r2SCAN+rVV10 run on silica(101) (P4₁2₁2) on top of titanium aluminide (101) (remark: this method missed its lab check) finished: clamped-ion relative permittivity of the film in the thickness direction = 2.25
r2SCAN run on PtCo₃Al₄ (No. 123) finished: K0 = 202 GPa
r2SCAN+rVV10 run on PdTe₄ (No. 53), (010) surface finished: E_vac − EF = 5.03 eV
r2SCAN run on CsIS₂O (No. 8) finished: mean high-frequency relative permittivity = 4.255, polarization-averaged long-wavelength refractive index = 2.063
HSE06 run on NaLi₂TiBr₆ (No. 1) finished: size of the largest magnetic moment inside any titanium atomic sphere = 0.87 μB
r2SCAN run on HfZrSn2S8 (C2/m), +2.4% biaxial strain in the (001) plane, other dimensions held finished: strain-induced change in total energy = 8.726 meV/atom, average in-plane stress (tensile positive) = 2.420 GPa
HSE06 run on Ta₂MoCO₂ (No. 6), on the lattice of Ta2MoCN2 finished: D(E) averaged from about 0.2 eV below to about 0.2 eV above EF = 0.453 states/eV per atom
r2SCAN shifted to the HSE06 gap run on MnPdPtO₆ (No. 163) finished: calculated E_onset − Eg = 0.26 eV, direct absorption onset at α = 10 μm⁻¹ = 1.49 eV, α_dir(589 nm) = 31 per μm, maximum theoretical PV efficiency for a 0.5-micrometer-thick absorber (direct absorption only) = 25.6 %